{"formula": "Pb2CGe", "sg": "R3m", "xc": "PET-MAD-S 1.6 (machine-learned potential)", "volume of the unit cell (hexagonal axes, 12 atoms) [Å³]": 303.0}
{"formula": "Cu2NiSb", "sg": "Fm-3m", "xc": "SevenNet-l3i5 (machine-learned potential)", "unit cell volume [Å³]": 228.3, "number of formula units Z": 4, "volume per atom [Å³]": 14.27}
{"formula": "SnC11", "sg": "P-6m2", "xc": "rev-vdW-DF2", "cell volume (Z = 1) [Å³]": 135.1}
{"formula": "Fe4Pt3Ni", "sg": "P4/mmm", "xc": "r2SCAN meta-GGA", "cell volume [Å³]": 106.3, "number of atoms in the cell": 8}
{"formula": "NaTi9Ta4NS25", "sg": "P3", "xc": "r2SCAN meta-GGA", "cell volume V [Å³]": 885.6, "number of atoms in the cell": 40}
{"formula": "BaRhCoP2", "sg": "I-4m2", "xc": "MS-PBEl", "unit cell volume [Å³]": 187.0, "number of atoms in the cell": 10}
{"formula": "rutile HfO2", "sg": "P42/mnm", "xc": "DFT (PBE)", "unit cell volume [Å³]": 76.14, "number of atoms in the cell": 6}
{"formula": "PtSbSe", "sg": "P213", "xc": "r2SCAN meta-GGA", "cell volume V [Å³]": 261.0, "number of formula units Z": 4, "volume per atom [Å³]": 21.75}